Compound & Space group & System & Functional & Remark & Result \\
\hline
F-43m InSb(110) on I41/amd YVO4(100) & - & - & r2SCAN+rVV10 with HSE06 band edges & - & VBO (InSb relative to YVO4) 4.10 eV; CBO (InSb relative to YVO4) -0.265 eV \\
FeNiGe4 & I4/mcm & - & r²SCAN & - & number of electrons in occupied 3d states per Fe atom 6.9; DOS-weighted average of E − EF over occupied Fe 3d states -2.41 eV; number of electrons in occupied 3d states per Ni atom 8.9; DOS-weighted average of E − EF over occupied Ni 3d states -2.41 eV; number of electrons in occupied 4s states per Ge atom 1.5; DOS-weighted average of E − EF over occupied Ge 4s states -8.72 eV \\
ordered AuCNTe0.5Se0.5 & P3m1 & - & MACE-MPA-0 (machine-learned potential) & - & volume 27.1 Å³ per atom \\
film of Tl (0001) [P6_3/mmc] on LaSb5O12 (10-11) [R-3m] & - & - & r2SCAN+rVV10 & this method failed a lab check: work of separation & work of separation 1.17 J m-2 \\
Ni2PtCu & I-4m2 & - & r²SCAN & - & plasma frequency ωp 5.60 eV; root mean square (RMS) electron velocity on the Fermi surface 4.22 ×10⁵ m/s; electrical resistivity times electron MFP 9.09 ×10⁻¹⁶ Ω m²; lowest free-carrier plasma energy 5.26 eV; ωp,max 5.77 eV; ρ × λ (best axis) 8.39 ×10⁻¹⁶ Ω m² \\
ErFe2Si2 & I4/mmm & under biaxial strain of +2% in the (001) plane, other dimensions fixed & HSE & - & computed band-gap energy 0.00 eV \\
ZrNbC & P-62m & - & HSE & - & computed band-gap energy 0.00 eV \\
C10H15N3O2 & P2/c & - & r2SCAN+rVV10 & - & shear modulus G 3.8 GPa; E 10.4 GPa; Poisson's ratio σ 0.37; ρ_calc 1.40 g cm⁻³; bulk modulus 12.3 GPa; universal elastic anisotropy (AU) 4.0 \\
MgPt2 & Cmcm & - & r²SCAN & - & ħω_p (intraband, unscreened) 4.53 eV; minimum unscreened ħω_p over polarizations 3.84 eV; first (lowest) plasmon energy 20.50 eV; plasmonic quality factor −ε1/ε2 at 633 nm 0.21; absorptance averaged over the solar spectrum in the opaque limit 37 %; T_lum (film thickness 10 nm) 19 % \\
MoCoZn & I4mm & - & r²SCAN & - & molybdenum 4d density of states at the Fermi energy per eV per molybdenum atom 0.59; cobalt 3d density of states at the Fermi energy per eV per cobalt atom 0.39; zinc 3d density of states at the Fermi energy per eV per zinc atom 0.018 \\
Ni2RuRh5 & I4/mmm & - & r²SCAN & - & density of states at the Fermi level 0.86 per eV per atom \\
LaY2Fe & Pnma & - & r²SCAN & - & electron count per formula unit in the interstitial region 0.03 \\
SrGa2Ge2 & Pnma & - & r²SCAN & - & density of states at the Fermi level 0.13 per eV per atom \\
Hf2Pd9Te & P4/mmm & - & r²SCAN & - & Hf–Pd nearest-neighbor distance 2.76 Å; Pd–Pd nearest-neighbor distance 2.79 Å; Pd–Te nearest-neighbor distance 2.82 Å \\
MnSn2F11 & C2 & - & HSE & - & largest absolute integrated magnetization in any Mn atomic sphere 3.29 μ_B \\
amorphous Ti63Al24La13 oxide & - & - & r2SCAN+rVV10 & a learned potential made the glass & average Al Born effective charge Z* 3.24 e; average La Born effective charge Z* 4.43 e; average O Born effective charge Z* -2.42 e; average Ti Born effective charge Z* 4.82 e \\
La3ZnN3 & P4/mmm & - & r²SCAN & - & bulk modulus K 113 GPa \\
Fr3Hg2Cl7 & I4/mmm & - & r²SCAN & - & non-SOC r2SCAN band gap 0.90 eV \\
Y10Mn13C18 & I-43m & - & r²SCAN & - & bulk modulus K 142 GPa \\
Sr3Al3TaSi2O14 & P321 & - & HSE & - & computed smallest valence-to-conduction band separation at the same k-point 6.46 eV; computed E_gap with SO coupling 6.37 eV \\
BaYHf2N4 & R-3m & - & r²SCAN & - & γ (most stable face and termination) 0.76 J m-2; work function Φ for the most stable facet and termination 2.81 eV \\
Ir2NiAu2 & R-3m & - & GGA-PBEsol & - & total magnetic moment per atom 0.02 μ_B/atom \\
LaNiGeSi2 & I4mm & - & r²SCAN & - & lanthanum 5d density of states at the Fermi energy per eV per lanthanum atom 0.18; lanthanum 4f density of states at the Fermi energy per eV per lanthanum atom 0.081; nickel 3d density of states at the Fermi energy per eV per nickel atom 0.17; germanium 4s density of states at the Fermi energy per eV per germanium atom 0.013; germanium 4p density of states at the Fermi energy per eV per germanium atom 0.16; silicon 3p density of states at the Fermi energy per eV per silicon atom 0.14 \\
LaY2Zn4Si4 & Immm & - & r²SCAN & - & number of electrons in occupied 5d states per La atom 2.6; DOS-weighted average of E − EF over occupied La 5d states -2.41 eV; number of electrons in occupied 4f states per La atom 0.2; DOS-weighted average of E − EF over occupied La 4f states -2.06 eV; number of electrons in occupied 4d states per Y atom 2.4; DOS-weighted average of E − EF over occupied Y 4d states -2.48 eV \\
YHf4Ta4N10 & P2/m & - & r²SCAN & - & volume 12.0 Å³ per atom \\
NiZn5 & P-62m & - & r2SCAN+rVV10 & - & ρ_calc 8.30 g cm⁻³; decomposition energy (negative if stable) 57 meV atom⁻¹; cohesion energy 2.34 eV atom⁻¹; density of states at the Fermi energy 0.30 per eV per atom \\
NaSrRhF6 & P312 & - & r²SCAN & - & volume 15.1 Å³ per atom \\
GaSnSbO6 & P-31c & - & r²SCAN & - & average partial charge on gallium by Bader partitioning 2.03 e; average partial charge on tin by Bader partitioning 2.64 e; average partial charge on antimony by Bader partitioning 3.09 e; average partial charge on oxygen by Bader partitioning -1.29 e \\
Sr2Ca3Ga5Si5 & P-6m2 & - & r²SCAN & - & optical absorption per unit volume of a small spherical particle in water between 400 and 700 nm 13 μm²/μm³; optical absorption per unit volume of a small spherical particle in water between 700 and 1350 nm 9.6 μm²/μm³ \\
ScMg2Sn3 & Cmmm & - & r²SCAN & - & resistivity × MFP, worst axis 15.7 ×10⁻¹⁶ Ω m² \\
H4NI & P4/nmm & - & BEEF-vdW & - & lowest q = 0 optical phonon frequency ν_opt (minus sign if imaginary) 47.16 cm-1 \\
Y4AuAl3 & P4/mmm & - & r²SCAN & - & density of states at the Fermi energy including spin-orbit interaction 0.50 per eV per atom \\